DFT results

sodium manganese niobium sulfide Na4Mn3NbS8 [R-3m, #166]; DFT-r2SCAN; magnetic moment 14.00 μB/formula unit
Ru9Pt8Cu6Au4 [Cm]; DFT-r2SCAN; magnetic moment 0.00 μB/formula unit